Q: What does GGA-PBE give for tetragonal TaVS5 (I4mm, no. 107)?
A: The unit cell volume is 447.0 Å³ and the number of atoms in the cell is 14.

Task: estimate the r²SCAN result for MnPtGe (Pnma).
Answer: unit cell volume (12 atoms) 194.2 Å³ and volume per atom 16.18 Å³